DFT results

At the PBEsol level, Pd2Pt3Ag4 (No. 42) shows a unit cell volume of 557.9 Å³ and a number of atoms in the cell of 36.

At the r2SCAN level, Ni2SbTe (No. 187) shows a cell volume (4 atoms) of 70.84 Å³.

According to r2SCAN, GdCuZn2 (No. 63) has a unit cell volume of 279.7 Å³ and a number of formula units Z of 4.

At the r2SCAN level, wurtzite AlSb (No. 186) shows a unit cell volume (4 atoms) of 117.9 Å³.

At the PET-OMat-S (machine-learned potential) level, GeTa4C4Sn (No. 82) shows a volume of the unit cell of 329.0 Å³ and a number of formula units Z of 2.

At the r2SCAN+U level, Fe2Mo3O12 (Pm) shows a cell volume V (17 atoms) of 339.5 Å³ and a volume per atom of 19.97 Å³.

At the revPBE level, Cd (No. 139) shows a unit cell volume (2 atoms) of 47.16 Å³ and a volume per atom of 23.58 Å³.

According to r2SCAN, InGa4P2As3 (No. 119) has a cell volume of 456.1 Å³ and a number of formula units Z of 2.